Computed values

According to DFT (r2SCAN), tetragonal Sc4TaIr5 (space group P4/mmm) (remark: elastically unstable) has a mass density of 13.2 g cm⁻³.
At the r²SCAN+rVV10 level, NiScGa2S5 (space group P3m1) shows a mass density of 3.77 g cm⁻³, a decomposition energy (negative if stable) of 43 meV/atom, an energy of cohesion of 4.50 eV atom⁻¹ and a DOS at E_F of 0.04 per eV per atom.
According to DFT (PBEsol), tetragonal In3N2As (space group I-4m2) has a mass density of 6.497 g cm⁻³, an average nearest-neighbour interatomic distance of 2.263 Å, a lattice parameter along the a axis of 3.783 Å, a c-axis length of 15.98 Å and a mean first-shell distance ⟨R⟩ for the In site of 2.205 Å.
According to DFT (r2SCAN), Ti2Si5C5Sn2 (space group R3m) has a mass density of 4.362 g cm⁻³, an average nearest-neighbour interatomic distance of 2.016 Å, a lattice parameter along the a axis of 3.204 Å, a c-axis length of 68.56 Å and an avg. NN distance at the Ti site (4 neighbors) of 2.666 Å.
According to DFT (r2SCAN), tetragonal NbMnNi2 (space group I4/mmm) has a mass density of 8.626 g cm⁻³, an average nearest-neighbour interatomic distance of 2.610 Å, a lattice parameter along the a axis of 3.691 Å, a c-axis length of 7.497 Å and a mean bond length at the Nb site for 12-fold coordination of 2.623 Å.
According to DFT (r2SCAN), trigonal Hg3RbK2Bi2 (space group P3m1) has a mass density of 6.713 g cm⁻³, an average nearest-neighbour interatomic distance of 3.242 Å, a lattice parameter along the a axis of 5.495 Å, a c-axis length of 11.20 Å and an avg. NN distance at the Hg site (11 neighbors) of 3.578 Å.
According to DFT (r2SCAN), Cs2Rb3H5 (space group C2/m) has a mass density of 2.956 g cm⁻³, an average nearest-neighbour interatomic distance of 2.912 Å, a lattice parameter along the a axis of 15.32 Å, a cell length b of 4.307 Å, a c-axis length of 11.04 Å and a conventional-cell β of 125.7 deg.
At the DFT (r2SCAN) level, rhombohedral AgInTe2 (space group R3m) shows a mass density of 5.787 g cm⁻³, an average nearest-neighbour interatomic distance of 2.774 Å, a lattice parameter along the a axis of 4.619 Å, a c-axis length of 22.27 Å and an avg. NN distance at the Ag site (4 neighbors) of 2.776 Å. Measurements on AgInTe2 (chalcopyrite, I-42d) find a density of 6.12 g/cm³ (X-ray).